Compound, Space group, Theory, Remark, Result
LiRhH₂, P4/mmm, r2SCAN meta-GGA, -, volume of the conventional unit cell 33.08 Å³; number of formula units Z 1
Sr₂Zn₂Al, Immm, MS-B86bl, -, volume of the conventional unit cell 270.4 Å³; number of formula units Z 2; volume per atom 27.04 Å³
RbNaAuBi, Ama2, HSE06 hybrid DFT, -, volume of the conventional unit cell 549.9 Å³; number of formula units Z 4; volume per atom 34.37 Å³
Pt2AuZn3, P4/mmm, r2SCAN meta-GGA, -, volume of the conventional unit cell 88.04 Å³; number of atoms in the cell 6; volume per atom 14.67 Å³
CS₂, P4₂/mnm, PET-MAD-S 1.6+D3(BJ) (machine-learned potential), doubtful: it relaxed to a cell whose proportions differ from the given one's by over 8%, volume of the conventional unit cell (Z = 2) 159.5 Å³; volume per atom 26.58 Å³
RbErZnTe₃, Cmcm, r2SCAN+rVV10, -, volume of the conventional unit cell (Z = 4) 803.8 Å³
In₂SnS, I4̄2d, MACE-MPA-0+D3(BJ) (machine-learned potential), -, volume of the conventional unit cell (16 atoms) 485.8 Å³
Sc2AlN3, C2/m, PET-OMat-S (machine-learned potential), -, volume of the conventional unit cell (24 atoms) 254.1 Å³
BaMg₂CoGa, P4/mmm, r2SCAN meta-GGA, -, volume of the conventional unit cell 118.7 Å³; number of formula units Z 1
Cu₂ClI, Amm2, rev-vdW-DF2, -, volume of the conventional unit cell 165.5 Å³; number of formula units Z 2; volume per atom 20.68 Å³
RaCaScBiO6, F-43m, HSE06 hybrid DFT, -, volume of the conventional unit cell 574.4 Å³; number of atoms in the cell 40
SrSnV₂O₈, P3̄m1, GGA-PBEsol, -, volume of the conventional unit cell 183.5 Å³; number of formula units Z 1
wurtzite SiGe, -, r2SCAN meta-GGA, -, volume of the conventional unit cell 85.12 Å³; number of atoms in the cell 4; volume per atom 21.28 Å³
Ta₃Si₄C₅Ge₂, Cm, GGA-PBE, -, volume of the conventional unit cell 385.9 Å³; number of atoms in the cell 28
GaSnIO6, P312, r2SCAN+rVV10, -, volume of the conventional unit cell 119.7 Å³; number of formula units Z 1; volume per atom 13.30 Å³
CdI2-type ZrTe₂, -, r2SCAN meta-GGA, -, volume of the conventional unit cell (Z = 1) 97.68 Å³
Hf₂Nb₉Tc, Pmma, r2SCAN meta-GGA, -, volume of the conventional unit cell 437.8 Å³; number of formula units Z 2
HfCuPb, P63/mmc, r2SCAN-L, -, volume of the conventional unit cell (Z = 2) 115.6 Å³; volume per atom 19.27 Å³
tetragonal ZrOS, P4/nmm, GGA-PBEsol, -, volume of the conventional unit cell (6 atoms) 80.47 Å³
Hf₆Al₃CN₂, C2/m, HISS, -, volume of the conventional unit cell (24 atoms) 380.4 Å³; volume per atom 15.85 Å³
Zr2Si3C3Sn2, R3m, r2SCAN meta-GGA, -, "volume of the conventional unit cell (hexagonal axes, Z = 3) 519.2 Å³"
Pb5SnSe6, P4/mmm, r2SCAN+rVV10+SOC, -, volume of the conventional unit cell (12 atoms) 340.7 Å³
CsNaAu2, P4/mmm, PET-OMat-S (machine-learned potential), -, volume of the conventional unit cell 124.4 Å³; number of formula units Z 1
Cu₂GeO₅, C2/c, r2SCAN meta-GGA, -, volume of the conventional unit cell (32 atoms) 308.8 Å³
AgH, P6₃mc, MACE-MPA-0 (machine-learned potential), -, volume of the conventional unit cell 45.87 Å³; number of atoms in the cell 4
NaBiSSe, Pmn21, SevenNet-0 (machine-learned potential), -, volume of the conventional unit cell (8 atoms) 202.6 Å³; volume per atom 25.32 Å³
KRbIn₂As₂O, Cm, SevenNet-l3i5+D3(BJ) (machine-learned potential), -, volume of the conventional unit cell 369.4 Å³; number of atoms in the cell 14
Cs₂HfI₃Cl₃, Fmm2, r2SCAN meta-GGA, doubtful: two programs disagree under PBEsol, volume of the conventional unit cell (Z = 4) 1439 Å³; volume per atom 39.97 Å³
TiCoIrAl, F-43m, r2SCAN meta-GGA, -, volume of the conventional unit cell 215.0 Å³; number of formula units Z 4
MoRh₃Ga₂, P4/mmm, HSEsol, -, volume of the conventional unit cell 80.25 Å³; number of formula units Z 1
WTi₄C₅, R3̄m, GGA-PBEsol, -, volume of the conventional unit cell (hexagonal axes) 298.9 Å³; number of formula units Z 3
Mg2ZnHg3Se3Te3, Cm, HSE06 hybrid DFT, -, volume of the conventional unit cell (24 atoms) 728.0 Å³